{"formula": "Ra2LaPtO6", "sg": "Fm-3m", "xc": "r²SCAN", "n(O 2p) per atom summed over filled states": 5.0, "centroid of the occupied O 2p PDOS (E_F = 0) [eV]": -2.42}
{"formula": "Zr4V3CrAs4", "sg": "Pm", "xc": "GGA-PBEsol", "formation energy per atom [eV per atom]": -0.87}
{"formula": "β′-TaRu", "xc": "r²SCAN", "remark": "metallic, and in good metals electrons carry most of the heat", "bulk/shear modulus ratio": 3.38, "longitudinal wave speed c_L [km/s]": 5.03, "transverse sound velocity [km/s]": 2.32, "average elastic wave velocity v_m [km/s]": 2.61, "Debye temperature [K]": 310, "lower limit of lattice thermal conductivity [W/m·K]": 0.86}
{"formula": "Hf2ZrTi3N6", "sg": "C2/m", "case": "P = 3 GPa", "xc": "GGA-PBEsol", "softest optical mode frequency at q = 0 (negative if unstable) [cm⁻¹]": 105.5}
{"formula": "In4Au4BiSb3", "sg": "P-43m", "xc": "r²SCAN", "average volume per atom [Å³ per atom]": 25.5}
{"formula": "chalcopyrite silver aluminum selenide", "case": "Sr_{Ag}", "xc": "HSE", "remark": "further charges may be stable", "(1+/0) donor level above the valence band [eV]": 2.27, "(1+/0) donor level below the conduction band [eV]": 0.03}
{"formula": "AgPdInO4", "sg": "Imma", "xc": "r²SCAN", "electron DOS effective mass [m₀]": 0.49, "effective density of states in the conduction band at 300 K [cm^-3]": 8.7e+18, "gap to the next-higher conduction band [eV]": 0.84, "hole effective mass [m₀]": 1.8, "m_h* (DOS) [m₀]": 4.2, "effective density of states in the valence band at 300 K [cm^-3]": 2.2e+20}
{"formula": "Mn3Pd2Au3", "sg": "P-62m", "xc": "r²SCAN", "main component V_zz of the EFG tensor at Mn [×10²¹ V/m²]": -2.97, "manganese electric field gradient (EFG) asymmetry parameter": 0.45, "Mn NQCC (absolute value) [MHz]": 23.7, "max. NQR freq. (Mn) [MHz]": 6.86, "main component V_zz of the EFG tensor at Pd [×10²¹ V/m²]": -1.34, "palladium electric field gradient (EFG) asymmetry parameter": 0.85}
{"formula": "SrCaZrTiO6", "sg": "F-43m", "xc": "r²SCAN", "energy above the convex hull [meV atom⁻¹]": 86, "cohesion energy [eV per atom]": 6.57, "D_calc [g cm⁻³]": 4.70}
{"formula": "Cu6RhF12", "sg": "R-3", "xc": "HSE", "calculated spin-resolved band gap (one channel) [eV]": 4.16}
{"formula": "MnVF4", "sg": "Cmmm", "xc": "r2SCAN+U", "formation energy per atom [eV per atom]": -2.97}
{"formula": "IrAu3Zn4", "sg": "P4/mmm", "xc": "r²SCAN", "ρλ along the worst axis [×10⁻¹⁶ Ω m²]": 17.4}
{"formula": "indium(III) selenide", "sg": "I41md", "xc": "r2SCAN+rVV10", "elastic stiffness C11 [GPa]": 44.9, "elastic stiffness C12 [GPa]": 9.6, "elastic stiffness C13 [GPa]": 8.0, "elastic stiffness C33 [GPa]": 31.4, "elastic stiffness C44 [GPa]": 12.2, "elastic stiffness C66 [GPa]": 3.0}
{"formula": "CoMnSe2", "sg": "P-4m2", "xc": "r²SCAN", "modulus of elasticity in shear [GPa]": 19, "Young's modulus (Y) [GPa]": 52}
{"formula": "Pnma Sb2S3(101) on Pnma Sb2Se3(101), fit 2", "xc": "r2SCAN+rVV10 with HSE06 band edges", "barrier height for holes going from Sb2S3 to Sb2Se3 [eV]": -0.155, "barrier height for electrons going from Sb2Se3 to Sb2S3 [eV]": 0.289}
{"formula": "LuScTe2BrCl", "sg": "Pmm2", "case": "(001) in-plane biaxial strain of +1.5%", "xc": "HISS", "calculated E_g (direct) [eV]": 2.196}
{"formula": "BaSiO3", "sg": "R-3m", "case": "interstitial Ni", "xc": "the study of a defect (r2SCAN, against HSE06's band edges)", "defect formation energy at mid-gap under the most favorable growth conditions [eV]": 3.99}
{"formula": "copper selenate", "sg": "P-1", "xc": "r2SCAN+U", "main component V_zz of the EFG tensor at Se [×10²¹ V/m²]": -1.59, "selenium electric field gradient (EFG) asymmetry parameter": 0.84}
{"formula": "La3Ru2In3", "sg": "C2/m", "xc": "r²SCAN", "volume-normalized absorption cross section of a small nanosphere in water (400–700 nm) [μm²/μm³]": 16, "volume-normalized absorption cross section of a small nanosphere in water (700–1350 nm) [μm²/μm³]": 5.7}
{"formula": "Cu3AsSeS3", "sg": "Cm", "xc": "r2SCAN + SOC", "remark": "The undoped crystal's own electrons and holes change the coefficient by 10 μV/K or more up to 10²⁰ per cm³ at 300 K, up to 10²¹ at 600 K and up to 10²¹ at 900 K, and the second set's often at heavier doping and lower temperature too. Those values hang on the overlap, and on giving electrons and holes the same relaxation time. r2SCAN can close a real gap. HSE06 gives these bands a gap of 0.39 eV", "intrinsic carrier concentration at 300 K [cm^-3]": 1.3e+20, "intrinsic carrier concentration at 600 K [cm^-3]": 2e+20, "intrinsic carrier concentration at 900 K [cm^-3]": 3.3e+20}
{"formula": "YSbS3", "sg": "P21/m", "case": "S on Sb's site", "xc": "r2SCAN+rVV10 with HSE06 band edges", "(1+/1-) transition level above the valence band [eV]": 0.38, "(1+/1-) transition level below the conduction band [eV]": 1.00}
{"formula": "Sc2MgC", "sg": "P63/mmc", "xc": "r²SCAN", "bulk modulus [GPa]": 68}
{"formula": "TlBiMnF6", "sg": "P-31c", "xc": "HSE", "largest absolute integrated magnetization in any Mn atomic sphere [Bohr magnetons]": 4.29}
{"formula": "1:2 ordered perovskite barium calcium niobate", "xc": "r²SCAN", "average volume per atom [Å³ per atom]": 14.7}